When AsCeNRh in P4/nmm, #129 is calculated with r²SCAN, the product of resistivity and electron mean free path along the least favourable axis is 219 ×10⁻¹⁶ Ω m².
When Ba2F2GeTe2 in P-4m2, #115 is calculated with HSE, the calculated bandgap energy is 1.04 eV.
When Ge6La3N11 in P4bm, #100 is calculated with r²SCAN, the conduction-band effective mass is 1.50 m_e.
We ran HSE on the (001) surface of Pd7InSb2As2 in C2/m (15.1 Å film) (remark: doubtful) and found that its mean density of states in a window of roughly ±0.2 eV centred on E_F is 0.367 states/eV per atom.
When KCN in Cc is calculated with HSE, the calculated bandgap energy is 6.80 eV.
We ran r²SCAN on BBe2F2O3Rb in R-3c, #167 and found that its conduction-band effective mass is 0.56 m_e.
When CdSSeSn in Pmm2, #25 (at 2 GPa) is calculated with r²SCAN+rVV10, the mean density of states in a window of roughly ±0.2 eV centred on E_F is 0.196 states/eV per atom.
When the indium gallium aluminum bromide InGaAl2Br8 in P-3m1, #164 is calculated with r²SCAN+rVV10, the mean atomic volume is 38.7 Å^3/atom.
When the potassium cadmium fluoride K5Cd3F12 in P-62m, #189 is calculated with r²SCAN, the PDOS(E_F) of cadmium 4d orbitals per eV per atom of Cd is 0.67 and the PDOS(E_F) of fluorine 2p orbitals per eV per atom of F is 0.71.
We ran r²SCAN on LaPt3B in Imma and found that its principal EFG component V_zz at the La site is -4.37 ×10²¹ V/m², its EFG asymmetry parameter η at the La site is 0.97, its absolute value of eQV_zz/h at the lanthanum nucleus is 21.8 MHz, its highest-frequency La NQR line is 4.20 MHz, its principal EFG component V_zz at the B site is -0.53 ×10²¹ V/m² and its EFG asymmetry parameter η at the B site is 0.04.
When ClO3SeTb in Pnma, #62 is calculated with r²SCAN, the mean atomic volume is 18.8 Å^3/atom.
When BaBi2F8 in C2/m is calculated with r²SCAN with spin–orbit coupling, the energy separation of the spin-split valence bands is 0.00 meV, the coefficient α of the SOC-induced valence-band spin splitting is 0.00 eV Å, the conduction-band spin splitting Δ_c is 0.00 meV and the CB spin-splitting coefficient α is 0.00 eV Å.